First-principles data

Crystal & Method & Remark & Result \\
\hline
film of Pt$_{3}$Pd on a-Al$_{2}$O$_{3}$ & r2SCAN meta-GGA & a learned potential made the glass; this method failed a lab check: effective work function on HfO₂ & effective work function (EWF) 5.25 eV \\
film of Ir$_{3}$Y on a-ZrO$_{2}$ & r2SCAN meta-GGA & a learned potential made the glass; this method failed a lab check: effective work function on HfO₂ & effective work function (EWF) 4.093 eV \\
film of BaCo on a-ZrO$_{2}$ & r2SCAN meta-GGA & a learned potential made the glass; this method failed a lab check: effective work function on HfO₂ & effective work function (EWF) 3.546 eV \\
film of crystalline Ir$_{3}$Zn on a-HfO$_{2}$, with 4.5 O/nm² at the interface & r2SCAN meta-GGA & a learned potential made the glass; this method failed its lab check & effective work function (EWF) 5.492 eV \\
film of Ru$_{3}$Ca on a-Al$_{2}$O$_{3}$ & r2SCAN meta-GGA & a learned potential made the glass; this method failed a lab check: effective work function on HfO₂ & effective work function (EWF) 3.395 eV \\
Co3Os on amorphous SiO2 & r2SCAN meta-GGA & a learned potential made the glass & effective work function (EWF) 4.273 eV; work function of the separated electrode 4.474 eV; unrelaxed work of adhesion 0.909 J/m2 \\
film of largely disordered Ni$_{3}$Hf on a-HfO$_{2}$ & r2SCAN meta-GGA & a learned potential made the glass; this method failed its lab check & effective work function (EWF) 3.778 eV \\
largely disordered Cd on amorphous HfO2 with 2 O/nm² between them & r2SCAN meta-GGA & a learned potential made the glass; this method failed its lab check & effective work function (EWF) 4.580 eV \\
film of largely disordered Y$_{3}$Ru on a-HfO$_{2}$ & r2SCAN meta-GGA & a learned potential made the glass; this method failed its lab check & effective work function (EWF) 3.441 eV \\
film of Pt$_{3}$Lu on a-Al$_{2}$O$_{3}$ & r2SCAN meta-GGA & a learned potential made the glass; this method failed a lab check: effective work function on HfO₂ & effective work function (EWF) 4.64 eV \\
crystalline Mo3HfC4 on amorphous Al2O3 & r2SCAN meta-GGA & a learned potential made the glass; this method failed its lab check & effective work function (EWF) 4.325 eV \\
film of Os$_{3}$Ta on a-HfO$_{2}$ & r2SCAN meta-GGA & a learned potential made the glass; this method failed a lab check: effective work function on HfO₂ & effective work function (EWF) 4.127 eV \\
film of crystalline Ir$_{3}$Mg on a-Al$_{2}$O$_{3}$, with 7 O/nm² at the interface & r2SCAN meta-GGA & a learned potential made the glass; this method failed its lab check & effective work function (EWF) 5.685 eV \\
film of Ti$_{3}$Si on a-HfSiO$_{4}$ & r2SCAN meta-GGA & a learned potential made the glass; this method failed a lab check: effective work function on HfO₂ & effective work function (EWF) 4.001 eV \\
film of crystalline Tc on a-Al$_{2}$O$_{3}$ & r2SCAN meta-GGA & a learned potential made the glass; this method failed its lab check & effective work function (EWF) 4.566 eV \\
film of largely disordered WY on a-HfO$_{2}$, with 2 O/nm² at the interface & r2SCAN meta-GGA & a learned potential made the glass; this method failed its lab check & effective work function (EWF) 3.422 eV \\
film of largely disordered LuZn on a-Al$_{2}$O$_{3}$, with 2 O/nm² at the interface & r2SCAN meta-GGA & a learned potential made the glass; this method failed its lab check & effective work function (EWF) 3.606 eV \\
film of NiTi on a-Al$_{2}$O$_{3}$ & r2SCAN meta-GGA & a learned potential made the glass; this method failed a lab check: effective work function on HfO₂ & effective work function (EWF) 3.853 eV \\
film of crystalline Re$_{3}$Ru on a-Al$_{2}$O$_{3}$, with 4.5 O/nm² at the interface & r2SCAN meta-GGA & a learned potential made the glass; this method failed its lab check & effective work function (EWF) 5.099 eV \\
film of W$_{3}$Ba on a-HfO$_{2}$ & r2SCAN meta-GGA & a learned potential made the glass; this method failed a lab check: effective work function on HfO₂ & effective work function (EWF) 3.216 eV \\
film of largely disordered Y$_{3}$Ir on a-Al$_{2}$O$_{3}$ & r2SCAN meta-GGA & a learned potential made the glass; this method failed its lab check & effective work function (EWF) 3.333 eV \\
film of AuSc on a-HfSiO$_{4}$ & r2SCAN meta-GGA & a learned potential made the glass; this method failed a lab check: effective work function on HfO₂ & effective work function (EWF) 3.767 eV \\
largely disordered Sr3Ti on amorphous HfO2 & r2SCAN meta-GGA & a learned potential made the glass; this method failed its lab check & effective work function (EWF) 3.362 eV \\
film of crystalline Nb$_{3}$Au on a-HfO$_{2}$, with 4.5 O/nm² at the interface & r2SCAN meta-GGA & a learned potential made the glass; this method failed its lab check & effective work function (EWF) 4.020 eV \\
film of largely disordered SrTa on a-Al$_{2}$O$_{3}$ & r2SCAN meta-GGA & a learned potential made the glass; this method failed its lab check & effective work function (EWF) 3.054 eV \\